The (10-10) surface of MgScAu2 in P63/mmc (11.8 Å film) was studied in PBEsol, where its surface energy per unit area equals 1.62 J/m2.
Within r²SCAN, Ag3Zn2In in #59 is found to have a ρλ product along the least favorable axis of 12.9 ×10⁻¹⁶ Ω m².
Within r2SCAN+rVV10, C15H10BrClO3 in P-1 is found to have a formation energy of -0.18 eV/atom.
Within HSE06, C32H16I2N8Sn in #2 is found to have a calculated minimum direct band gap of 1.42 eV, a calculated SOC-corrected band gap of 1.40 eV and a calculated minimum direct band gap with spin-orbit coupling of 1.42 eV.
Rb3OI in #194 was studied in HSE06, where its ion-clamped dielectric constant equals 2.89, its refraction index equals 1.70, its refractive index anisotropy (Δn) equals 0.007, its sub-gap reflectivity R equals 0.067 and its electronic polarisability equals 15.8 Å³ per formula unit.
Within HSE06, cubic Heusler Ni2MnGa is found to have a net spin moment of 1.50 Bohr magnetons per atom. Measurements on it find a saturation moment per atom of 1.04 μB (L21, spontaneous magnetisation at 4.2 or 5 K).
Na2TaBiO6 in #146 (+1.6% biaxial strain in the (0001) plane, other dimensions held) was studied in r²SCAN, where its lowest Γ-point phonon frequency excluding acoustic modes (imaginary reported as negative) equals 16.99 cm^-1, its mean high-frequency relative permittivity equals 5.328 and its direction-averaged n(0) equals 2.308.
In3GaSn2 in Cmmm was studied in r²SCAN, where its D(E_F) equals 0.44 per eV per atom.
Within r2SCAN+rVV10, ScSb3Te6 in #166 is found to have a scandium 3d occupation number per atom of 1.6, an occupied Sc 3d band center relative to the valence band maximum of -2.17 eV, an antimony 5s occupation number per atom of 1.9, an occupied Sb 5s band center relative to the valence band maximum of -8.78 eV, an antimony 5p occupation number per atom of 2.7 and a tellurium 5s occupation number per atom of 1.9.
Ti incorporated on the Sn site in a-O-Zn-Sn (20 at.% Zn and 20 at.% Sn, balance O) (mean over sites) was studied in HSE06 (remark: this method failed its lab check; a learned potential made the glass; only 2 of 6 sites gave a value), where its (0/-) level relative to the valence band maximum equals 3.59 eV and its (0/-) level's depth below the conduction band minimum equals -1.12 eV.
CaAg8Cd2MnGe4Te8Se8 in #5 was studied in r2SCAN+rVV10, where its formation energy equals -0.32 eV/atom.
BaPd2In2 in P4/nmm was studied in r²SCAN, where its barium electric field gradient (V_zz) equals -0.44 ×10²¹ V/m², its quadrupole asymmetry parameter for barium equals 0.00, its size of the Ba NMR quadrupolar coupling C_Q equals 2.51 MHz and its highest nuclear quadrupole resonance frequency of barium equals 1.26 MHz.